First-principles data

VS3 (space group P21/m), (102) surface, ending in half a plane of S over S, V, S, S, half a plane of S and S by r2SCAN+rVV10 => perpendicular relaxation of the outermost sulfur atoms away from the slab's central plane -0.29 Å
Ni2GeSi (010) surface (space group Pmn21), Ge-terminated, with 2 Ni beneath by r2SCAN => perpendicular relaxation of the outermost germanium atoms away from the slab's central plane -0.05 Å
Hg2(H4TeO6)(H6TeO6)·2H2O (-111) surface (space group P-1), H-terminated, with H, O and H2O2 beneath by r2SCAN+rVV10 => perpendicular relaxation of the outermost hydrogen atoms away from the slab's central plane -0.39 Å
B2 ScRu (110) surface (space group Pm-3m), ScRu-terminated, with ScRu beneath by r2SCAN => perpendicular relaxation of the outermost scandium atoms away from the slab's central plane -0.04 Å, perpendicular relaxation of the outermost ruthenium atoms away from the slab's central plane -0.05 Å